Simulation summary

Compound & Symmetry & Theory & Result \\
\hline
ReBr$_{3}$ & R-3m & r2SCAN+rVV10 & unit cell volume (hexagonal axes, 72 atoms) 2148 Å³; volume per atom 29.83 Å³ \\
NbLaBaO$_{5}$ & P-1 & r²SCAN & unit cell volume (Z = 10) 1190 Å³ \\
B2 CoFe & Pm-3m & EAM (force field) & unit cell volume 22.75 Å³; number of atoms in the cell 2; volume per atom 11.37 Å³ \\
trirutile-type TiLi$_{2}$F$_{6}$ & - & GGA-PBE & unit cell volume 199.2 Å³; number of atoms in the cell 18; volume per atom 11.07 Å³ \\
Ti4Mo5 & I4/mmm & r²SCAN & unit cell volume (Z = 2) 288.6 Å³ \\
La$_{2}$SbS & Imma & MACE-MPA-0 (machine-learned potential) & unit cell volume 969.0 Å³; number of formula units Z 8; volume per atom 30.28 Å³ \\
CdSiCS & P3m1 & PBE+D3(BJ) & unit cell volume (Z = 1) 61.71 Å³; volume per atom 15.43 Å³ \\
C8O4Te2 & Pca21 & r2SCAN+D3(BJ) & unit cell volume (56 atoms) 899.0 Å³; volume per atom 16.05 Å³ \\